Compound  Functional  Electron barrier from AlAs<sub>0.6875</sub>P<sub>0.3125</sub> into In<sub>0.125</sub>Al<sub>0.875</sub>P [eV]  Hole barrier from AlAs<sub>0.6875</sub>P<sub>0.3125</sub> into In<sub>0.125</sub>Al<sub>0.875</sub>P [eV]  Calculated band gap E<sub>g</sub> of AlAs<sub>0.6875</sub>P<sub>0.3125</sub> [eV]  Calculated band gap E<sub>g</sub> of In<sub>0.125</sub>Al<sub>0.875</sub>P [eV]
AlAs0.6875P0.3125/In0.125Al0.875P on GaAs(001)  HSE06 + SOC  -0.172  0.191  1.930  1.949